Calculated properties

C7H7CeN2O8 (P-1)
functional: r2SCAN+rVV10
μ_Ce: 0.89 Bohr magnetons

tetragonal Ir1 K2 Na1 O4 (I-4)
functional: r²SCAN
μ_Ir: 0.67 Bohr magnetons
μ_O: 0.21 Bohr magnetons

Ba2SrZn (P4/mmm)
functional: r²SCAN
μ_Ba: 0.03 Bohr magnetons
μ_Sr: 0.06 Bohr magnetons
μ_Zn: 0.12 Bohr magnetons

TiCrMn2 (P4/mmm)
functional: r²SCAN
μ_Ti: -1.10 Bohr magnetons
μ_Cr: -2.91 Bohr magnetons
μ_Mn: 3.20 Bohr magnetons

trigonal Ba1 Cr2 Ga1 O8 (P-3)
functional: r2SCAN+U
μ_Cr: 0.44 Bohr magnetons

K4Ce3InS8 (R-3m)
functional: r2SCAN+rVV10
μ_Ce: 0.95 Bohr magnetons

monoclinic Pa1 Rb3 Te6 V2 (C2/m)
functional: r2SCAN+rVV10
μ_Pa: 0.49 Bohr magnetons
μ_V: 2.57 Bohr magnetons

RbCu2SnF8 (P-1)
functional: r²SCAN
μ_Cu: 0.42 Bohr magnetons

monoclinic Mg1 O4 Pu1 (P2<sub>1</sub>/c)
functional: r²SCAN
μ_Pu: 1.91 Bohr magnetons

monoclinic Br6 Cs1 Mn1 Ti1 (C2)
functional: r2SCAN+U+rVV10
μ_Mn: 4.55 Bohr magnetons
μ_Ti: 0.90 Bohr magnetons

monoclinic Am1 F7 K3 (Cm)
functional: r²SCAN
μ_Am: 4.53 Bohr magnetons

tetragonal F6 Fe1 Fr2 (I4/mmm)
functional: r2SCAN+U
μ_Fe: 3.27 Bohr magnetons

KNa2CrF6 (P21/c)
functional: r2SCAN+U
μ_Cr: 2.40 Bohr magnetons

tetragonal Mn3 Mo1 Pt12 (P4/mmm)
functional: r²SCAN
μ_Mo: 0.65 Bohr magnetons

cubic Cr5 In1 Se8 (F-43m)
functional: r²SCAN
μ_In: 0.03 Bohr magnetons

monoclinic Cl6 H1 Pu1 (C2/c)
functional: r2SCAN+rVV10
μ_Pu: 3.20 Bohr magnetons

monoclinic Ge1 Mn4 Ni4 Si3 (Pm)
functional: r²SCAN
μ_Ge: -0.11 Bohr magnetons

monoclinic Au1 Ba4 Rh1 (C2/c)
functional: r2SCAN+rVV10
μ_Rh: 0.03 Bohr magnetons

RbMnUS3 (Cmcm)
functional: r2SCAN+rVV10
μ_Mn: 3.84 Bohr magnetons
μ_U: -2.22 Bohr magnetons

monoclinic Fe1 Pd6 (C2/m)
functional: r²SCAN
μ_Fe: 3.59 Bohr magnetons

orthorhombic Mn1 Ni4 Y1 (Cmmm)
functional: r²SCAN
μ_Y: -0.13 Bohr magnetons
μ_Mn: 3.50 Bohr magnetons

trigonal Ni1 O8 Tc2 (P-3m1)
functional: r2SCAN+U+rVV10
μ_Ni: 1.71 Bohr magnetons

triclinic Co13 Fe2 (P-1)
functional: r²SCAN
μ_Fe: 2.91 Bohr magnetons

orthorhombic Mn1 Si1 Ta1 (Pnma)
functional: r²SCAN
μ_Ta: -0.13 Bohr magnetons
μ_Mn: 2.24 Bohr magnetons
μ_Si: -0.05 Bohr magnetons